Computed values

SnBiSbO6 (space group P-31c, #163), 600 K; r²SCAN; κ_lat 3.1 W m⁻¹ K⁻¹; lattice thermal conductivity without isotope scattering 3.1 W m⁻¹ K⁻¹; phonon thermal conductivity κph in grains of size 100 nm 2.7 W m⁻¹ K⁻¹; thermal diffusivity of the lattice 1.1 mm²/s; volumetric heat capacity at constant volume 2.81 MJ/(m³ K); heat-capacity-weighted mean anharmonic linewidth relative to frequency (%) 3.0
Sn3Ba2O8 (space group C2/m, #12), 300 K; r²SCAN; lattice thermal conductivity along the a axis 5.2 W m⁻¹ K⁻¹; lattice thermal conductivity along the b axis 6.5 W m⁻¹ K⁻¹; c-axis phonon thermal conductivity kph 8.0 W m⁻¹ K⁻¹
hcp Co (space group P63/mmc), at 600 K; r²SCAN (remark: metallic, and in good metals electrons carry most of the heat; the lattice part leaves out scattering by electrons, so may be too high); lattice thermal conductivity along the a axis 9.5 W m⁻¹ K⁻¹; lattice thermal conductivity along the b axis 9.5 W m⁻¹ K⁻¹; c-axis phonon thermal conductivity kph 7.9 W m⁻¹ K⁻¹
Ba2Cu(PO4)2 (space group C2/m), at 600 K; r²SCAN; κ_lat 1.5 W m⁻¹ K⁻¹; lattice thermal conductivity without isotope scattering 1.5 W m⁻¹ K⁻¹; phonon thermal conductivity κph in grains of size 100 nm 1.3 W m⁻¹ K⁻¹; thermal diffusivity of the lattice 0.65 mm²/s; volumetric heat capacity at constant volume 2.28 MJ/(m³ K); heat-capacity-weighted mean anharmonic linewidth relative to frequency (%) 5.9
WCrCoO6 (space group P4_2nm, #102), 300 K; r2SCAN+U; κ_lat 24 W m⁻¹ K⁻¹; lattice thermal conductivity without isotope scattering 24 W m⁻¹ K⁻¹; phonon thermal conductivity κph in grains of size 100 nm 11 W m⁻¹ K⁻¹; thermal diffusivity of the lattice 8.3 mm²/s; volumetric heat capacity at constant volume 2.93 MJ/(m³ K); heat-capacity-weighted mean anharmonic linewidth relative to frequency (%) 0.84
BiMg2BaSb (space group P3m1, #156), 600 K; r2SCAN+rVV10; κ_lat 2.3 W m⁻¹ K⁻¹; lattice thermal conductivity without isotope scattering 2.4 W m⁻¹ K⁻¹; phonon thermal conductivity κph in grains of size 100 nm 1.8 W m⁻¹ K⁻¹; thermal diffusivity of the lattice 1.9 mm²/s; volumetric heat capacity at constant volume 1.24 MJ/(m³ K); heat-capacity-weighted mean anharmonic linewidth relative to frequency (%) 2.0
FeSeS (space group Pmn2_1, #31), 600 K; r²SCAN; lattice thermal conductivity along the a axis 16 W m⁻¹ K⁻¹; lattice thermal conductivity along the b axis 12 W m⁻¹ K⁻¹; c-axis phonon thermal conductivity kph 13 W m⁻¹ K⁻¹
Mg3PtO2(BO3)2 (space group C2/m), at 300 K; r²SCAN; lattice thermal conductivity along the a axis 11 W m⁻¹ K⁻¹; lattice thermal conductivity along the b axis 40 W m⁻¹ K⁻¹; c-axis phonon thermal conductivity kph 21 W m⁻¹ K⁻¹
yavapaiite-type BaGeP2O8, 300 K; r²SCAN; κ_lat 3.5 W m⁻¹ K⁻¹; lattice thermal conductivity without isotope scattering 3.5 W m⁻¹ K⁻¹; phonon thermal conductivity κph in grains of size 100 nm 2.8 W m⁻¹ K⁻¹; thermal diffusivity of the lattice 1.7 mm²/s; volumetric heat capacity at constant volume 2.07 MJ/(m³ K); heat-capacity-weighted mean anharmonic linewidth relative to frequency (%) 2.3
Cr3InZn2S8 (space group R-3m, #166), 300 K; r²SCAN; lattice thermal conductivity along the a axis 12 W m⁻¹ K⁻¹; lattice thermal conductivity along the b axis 12 W m⁻¹ K⁻¹; c-axis phonon thermal conductivity kph 11 W m⁻¹ K⁻¹
anatase-type TaON, 300 K; r²SCAN; κ_lat 13 W m⁻¹ K⁻¹; lattice thermal conductivity without isotope scattering 13 W m⁻¹ K⁻¹; phonon thermal conductivity κph in grains of size 100 nm 7.3 W m⁻¹ K⁻¹; thermal diffusivity of the lattice 5.5 mm²/s; volumetric heat capacity at constant volume 2.33 MJ/(m³ K); heat-capacity-weighted mean anharmonic linewidth relative to frequency (%) 2.3
CaMo2O4 (space group Pmmn), at 600 K; r2SCAN+U; lattice thermal conductivity along the a axis 4.8 W m⁻¹ K⁻¹; lattice thermal conductivity along the b axis 3.1 W m⁻¹ K⁻¹; c-axis phonon thermal conductivity kph 6.9 W m⁻¹ K⁻¹
Cr2ZnO4 (space group Fd-3m, #227), 300 K; r2SCAN+U; κ_lat 47 W m⁻¹ K⁻¹; lattice thermal conductivity without isotope scattering 48 W m⁻¹ K⁻¹; phonon thermal conductivity κph in grains of size 100 nm 17 W m⁻¹ K⁻¹; thermal diffusivity of the lattice 16 mm²/s; volumetric heat capacity at constant volume 2.91 MJ/(m³ K); heat-capacity-weighted mean anharmonic linewidth relative to frequency (%) 0.53
W2C (space group P-31m), at 600 K; r²SCAN (remark: metallic, and in good metals electrons carry most of the heat; by r2SCAN, their part is 16 W/(m K) at 300 K; the lattice part leaves out scattering by electrons, so may be too high); lattice thermal conductivity along the a axis 6.4 W m⁻¹ K⁻¹; lattice thermal conductivity along the b axis 6.4 W m⁻¹ K⁻¹; c-axis phonon thermal conductivity kph 5.7 W m⁻¹ K⁻¹
CsSbO2 (space group C2/c, #15), 300 K; r²SCAN; κ_lat 1.3 W m⁻¹ K⁻¹; lattice thermal conductivity without isotope scattering 1.4 W m⁻¹ K⁻¹; phonon thermal conductivity κph in grains of size 100 nm 1.2 W m⁻¹ K⁻¹; thermal diffusivity of the lattice 0.92 mm²/s; volumetric heat capacity at constant volume 1.47 MJ/(m³ K); heat-capacity-weighted mean anharmonic linewidth relative to frequency (%) 4.2
BaMnP2O8 (space group C2/m, #12), 300 K; r2SCAN+U; lattice thermal conductivity along the a axis 3.0 W m⁻¹ K⁻¹; lattice thermal conductivity along the b axis 4.7 W m⁻¹ K⁻¹; c-axis phonon thermal conductivity kph 2.2 W m⁻¹ K⁻¹